Calculated properties

ScRh (R-3m) was studied in PET-OMAD-S (machine-learned potential), where its arithmetic mean of the Voigt and Reuss shear moduli equals 50.32 GPa, its VRH-averaged elastic modulus E equals 134.8 GPa, its C11 equals 193.7 GPa, its C12 equals 112.1 GPa, its C44 equals 57.92 GPa and its ν (Hill average) equals 0.339.